Simulation summary

platinum triiodide [C2/c] / r2SCAN+rVV10 / cell volume V 1061 Å³ / number of formula units Z 8 / volume per atom 33.17 Å³
HTT La2NiO4 / r2SCAN / cell volume V (Z = 2) 188.4 Å³
AlNTi2 MAX phase / r2SCAN / cell volume V (Z = 2) 104.5 Å³
Ca2O4Zr [I4/mmm] / SevenNet-l3i5 (machine-learned potential) / cell volume V 208.5 Å³ / number of atoms in the cell 14
Cu2Si [Fm-3m] / LDA / cell volume V (12 atoms) 158.8 Å³ / volume per atom 13.23 Å³
GeLaMoN [P4/nmm] / HSE06 / cell volume V 139.6 Å³ / number of atoms in the cell 8
LiTe8Zr4 [C2/m] / r2SCAN / cell volume V (26 atoms) 792.2 Å³
GaHf2N [R3m] / r2SCAN / cell volume V (hexagonal axes, 12 atoms) 185.2 Å³
AlB3N4 [P-4m2] / GFN1-xTB (tight binding) / cell volume V 57.43 Å³ / number of formula units Z 1 / volume per atom 7.179 Å³
Fe6Ge2Si [P-62m] / PBEsol / cell volume V 105.4 Å³ / number of atoms in the cell 9
O6Ti2Zr [Pbcn] / r2SCAN / cell volume V (36 atoms) 379.4 Å³ / volume per atom 10.54 Å³
Nd63Sr [Fm-3m] / r2SCAN / cell volume V (Z = 4) 9137 Å³
Li2Se3Sn [Cc] / PBE / cell volume V (Z = 4) 633.4 Å³
cobalt [Fm-3m] / EAM (force field) / cell volume V (4 atoms) 44.69 Å³
GeSiSn2 [R3m] / PBEsol / cell volume V (hexagonal axes) 333.6 Å³ / number of formula units Z 3
scheelite-type zirconium germanate / rigid-ion Morse (force field) / cell volume V 252.8 Å³ / number of formula units Z 4
Cr5Ta [P6/mmm] / HSE06 / cell volume V 77.01 Å³ / number of formula units Z 1 / volume per atom 12.83 Å³
BaZnBr4 [Pbcn] / r2SCAN+rVV10 / cell volume V (24 atoms) 781.4 Å³
O4Pb3Pd [I4/mmm] / r2SCAN / cell volume V 257.0 Å³ / number of formula units Z 2
MoSe3TeW [P3m1] / rev-vdW-DF2 / cell volume V 130.0 Å³ / number of formula units Z 1 / volume per atom 21.67 Å³
rutile stannic oxide / SevenNet-l3i5 (machine-learned potential) / cell volume V (6 atoms) 75.66 Å³
Cd3Se2Te [Imm2] / r2SCAN+rVV10 / cell volume V (12 atoms) 364.1 Å³ / volume per atom 30.34 Å³
AgSn4 [Ccce] / OFR2 / cell volume V 500.5 Å³ / number of atoms in the cell 20
LaPZn [Cmcm] / HSE06 / cell volume V 250.3 Å³ / number of formula units Z 4